{"compound": "Y2Pd2O5", "space_group": "P42/m", "method": "r2SCAN shifted to the HSE06 gap", "photon energy at which the direct absorption coefficient reaches 1 μm⁻¹ [eV]": 3.24, "calculated optical absorption onset relative to Eg [eV]": 0.25, "photon energy at which the direct absorption coefficient reaches 10 μm⁻¹ [eV]": 3.54, "optical absorption coefficient for vertical transitions at a wavelength of 589 nm [per μm]": 0.00, "limiting efficiency of a 0.5-micrometre-thick solar cell based on the direct absorption spectrum [%]": 2.4}
{"compound": "Eu(SCN)2", "space_group": "C2/c", "method": "r2SCAN shifted to the HSE06 gap", "photon energy at which the direct absorption coefficient reaches 1 μm⁻¹ [eV]": 2.95, "calculated optical absorption onset relative to Eg [eV]": 0.04, "photon energy at which the direct absorption coefficient reaches 10 μm⁻¹ [eV]": 3.03, "optical absorption coefficient for vertical transitions at a wavelength of 589 nm [per μm]": 0.00, "limiting efficiency of a 0.5-micrometre-thick solar cell based on the direct absorption spectrum [%]": 5.2}